Computed values

With HISS+SOC, we obtain for Ba3GaAlSn2 (space group Imm2, #44) a cell volume V of 494.2 Å³ and a number of formula units Z of 2.

With r2SCAN meta-GGA, we obtain for Rb3Na2ScF9 (space group P-3m1, #164) a unit cell volume of 240.8 Å³ and a number of formula units Z of 1.

With r2SCAN+U+rVV10, we obtain for Bi2NiHfO6 (space group P21/c) a cell volume V (40 atoms) of 527.6 Å³ and a volume per atom of 13.19 Å³.

Calculations on HfSn2 (space group Cmcm, #63) with r2SCAN meta-GGA yield a conventional cell volume of 271.9 Å³ and a number of formula units Z of 4.

With r2SCAN meta-GGA, we obtain for TiOs2Zn (space group Fm-3m, #225) a unit-cell volume of 225.6 Å³ and a number of formula units Z of 4.

Calculations on LiAg2 (space group Fd-3m, #227) with DFT (PBE) yield a unit cell volume (24 atoms) of 475.7 Å³.

Calculations on MnGe (space group P4/mmm) with r2SCAN meta-GGA yield a unit cell volume (Z = 1) of 30.48 Å³ and a volume per atom of 15.24 Å³.

Calculations on InNaO (space group P4/mmm, #123) with DFT (PBEsol) yield a unit cell volume (Z = 1) of 49.78 Å³.